{"formula": "CrNb4V", "sg": "No. 38", "xc": "DFT-PBEsol", "polycrystalline longitudinal sound velocity [km s⁻¹]": 5.310, "aggregate shear-wave velocity V_S [km s⁻¹]": 1.986, "Debye characteristic temperature from elastic data [K]": 267.6}
{"formula": "Cl6CuHK2", "sg": "No. 14", "xc": "r²SCAN+rVV10", "Cl 3p orbital occupancy per atom": 5.5, "normalized first moment of the occupied Cl 3p projected density of states about the VBM [eV]": -1.51}
{"formula": "Mn2WZn", "sg": "No. 123", "xc": "DFT-HSE06", "remark": "doubtful", "cell volume per atom [Å3/atom]": 15.4}
{"formula": "InLaO6Te", "sg": "No. 149", "case": "(11-22) facet, terminated by O over O, from the bulk band edges", "xc": "DFT-r2SCAN", "conduction band minimum below the vacuum level [eV]": 3.80}
{"formula": "C13H21BrMgO", "sg": "No. 2", "xc": "r²SCAN with spin–orbit coupling", "valence-band spin-splitting energy [meV]": 0.00, "spin-splitting parameter α of the valence band [eV Å]": 0.00, "conduction-band spin splitting Δ_c [meV]": 0.00, "SOC-induced spin-splitting parameter α (conduction band) [eV Å]": 0.00}
{"formula": "PdSc6Te2", "sg": "No. 189", "xc": "DFT-r2SCAN", "ε_2^inter(3 eV)": 10, "ε_2^inter(5 eV)": 8.2}
{"formula": "Sr5SbP2", "sg": "I4/mcm", "xc": "r²SCAN+rVV10", "bulk modulus B [GPa]": 38}
{"formula": "BN (boron nitride)", "sg": "No. 216", "case": "boron-site beryllium, at the allowed chemical potentials that minimize its formation energy", "xc": "r²SCAN with HSE06 band edges", "remark": "further charges may be stable", "formation energy at the VBM for charge state 0 [eV]": 2.53, "formation energy at the VBM for charge state -1 [eV]": 3.15}